First-principles data

TaNbB3 [Amm2, #38] by TM → mean density of states in a window of roughly ±0.2 eV centred on EF 0.263 states/eV per atom
Mg3Y2Mn [P4/mmm, #123] by PBEsol+SOC → mean density of states in a window of roughly ±0.2 eV centred on EF 0.980 states/eV per atom, largest on-site spin moment 3.618 μB, maximum absolute local orbital moment 0.020 μB
La5PSb4 [I4/mmm, #139], +2.4% (001) biaxial strain by PBEsol → mean density of states in a window of roughly ±0.2 eV centred on EF 0.125 states/eV per atom, E_strain 16.66 meV atom⁻¹, average in-plane stress (σxx + σyy)/2 (tensile > 0) 3.276 GPa
Au6GeBi2 (10-10) surface [P-3m1, #164], film 10.1 angstroms in thickness by r²SCAN → mean density of states in a window of roughly ±0.2 eV centred on EF 0.333 states/eV per atom
MoCoCu2 [P4/mmm, #123] by MS1 → mean density of states in a window of roughly ±0.2 eV centred on EF 0.937 states/eV per atom, mean Fermi velocity ⟨vF⟩ 2.753 10⁵ m/s, spin polarization near the Fermi level 17.79 %, largest on-site spin moment 1.476 μB
PdSnSe2 (11-20) surface [R-3m, #166], film 3.9 angstroms in thickness by HSE06 → mean density of states in a window of roughly ±0.2 eV centred on EF 0.264 states/eV per atom
IrAl2 [Fm-3m], +1% uniaxial strain along [111] by WC → mean density of states in a window of roughly ±0.2 eV centred on EF 0.418 states/eV per atom, mean Fermi velocity ⟨vF⟩ 8.464 10⁵ m/s
AgTaSe3 [Cmcm, #63] by LDA → mean density of states in a window of roughly ±0.2 eV centred on EF 0.082 states/eV per atom
TiNbMnRu [P4mm], (110) surface, 15.0 Å film by r2SCAN+rVV10 → mean density of states in a window of roughly ±0.2 eV centred on EF 0.501 states/eV per atom
LaPdCuZn [R3m, #160], -2.4% (11-20) biaxial strain by r²SCAN → mean density of states in a window of roughly ±0.2 eV centred on EF 0.547 states/eV per atom, mean Fermi velocity ⟨vF⟩ 5.199 10⁵ m/s, average in-plane stress (σxx + σyy)/2 (tensile > 0) -3.197 GPa
Sn2Pb3Si3 [Amm2, #38], -0.75% (001) biaxial strain by PBEsol (remark: doubtful: the k-mesh, or the interpolation on it, may be too coarse) → mean density of states in a window of roughly ±0.2 eV centred on EF 0.151 states/eV per atom
LaScGa2 [P4/mmm], +1% uniaxial strain along [001], other dimensions held by mBEEF → mean density of states in a window of roughly ±0.2 eV centred on EF 0.583 states/eV per atom, mean Fermi velocity ⟨vF⟩ 4.020 10⁵ m/s, E_strain 4.427 meV atom⁻¹, uniaxial normal stress (compression negative) 1.505 GPa
Pd2CuIn (100) surface [I4/mmm, #139], film 10.1 angstroms in thickness by r²SCAN (remark: doubtful) → mean density of states in a window of roughly ±0.2 eV centred on EF 0.360 states/eV per atom
Ti4C3Si [Pmm2] by MS-PBEl → mean density of states in a window of roughly ±0.2 eV centred on EF 0.399 states/eV per atom
Pd2GaPb3 [Fmm2, #42] by optPBE-vdW → mean density of states in a window of roughly ±0.2 eV centred on EF 0.453 states/eV per atom
ScZr4In [Cmmm, #65] by PBEsol → mean density of states in a window of roughly ±0.2 eV centred on EF 1.182 states/eV per atom, Hill shear modulus 32.47 GPa, E_Hill 86.74 GPa, VRH Poisson's ratio 0.336, longitudinal wave speed cL in a polycrystal 4.460 km/s, polycrystalline shear wave velocity 2.219 km/s
Ga3AlN2As2 [Pm, #6] by vdW-DF-cx → mean density of states in a window of roughly ±0.2 eV centred on EF 0.031 states/eV per atom
TiCrC2 [R3m, #160], in the unit cell of TiMoC2 by WC → mean density of states in a window of roughly ±0.2 eV centred on EF 0.111 states/eV per atom
Sc2Ni2Te [P-6m2, #187], in the unit cell of Y2Ni2Te by r²SCAN → mean density of states in a window of roughly ±0.2 eV centred on EF 0.981 states/eV per atom, spin polarization near the Fermi level -14.32 %, largest on-site spin moment 0.475 μB
SrNi2Si (100) surface [Pmmn, #59], film 7.9 angstroms in thickness by r²SCAN (remark: doubtful) → mean density of states in a window of roughly ±0.2 eV centred on EF 0.478 states/eV per atom
Ni2CoSn [F-43m, #216] by r²SCAN → mean density of states in a window of roughly ±0.2 eV centred on EF 0.844 states/eV per atom, mean Fermi velocity ⟨vF⟩ 4.061 10⁵ m/s, spin polarization near the Fermi level -50.43 %, largest on-site spin moment 1.676 μB
La4GeSi3 [Pmm2], +1.5% biaxial strain in the (001) plane, other dimensions held by HISS → mean density of states in a window of roughly ±0.2 eV centred on EF 0.645 states/eV per atom, E_strain 6.756 meV atom⁻¹, average in-plane stress (σxx + σyy)/2 (tensile > 0) 2.721 GPa
MgAl5 [P-62m] by AM05 (remark: doubtful) → mean density of states in a window of roughly ±0.2 eV centred on EF 0.420 states/eV per atom
Sn2WS5Se [P3m1, #156] by rVV10 → mean density of states in a window of roughly ±0.2 eV centred on EF 0.246 states/eV per atom, Hill shear modulus 23.26 GPa, E_Hill 58.64 GPa, stiffness matrix element C11 128.2 GPa, stiffness matrix element C12 35.49 GPa, stiffness matrix element C13 15.94 GPa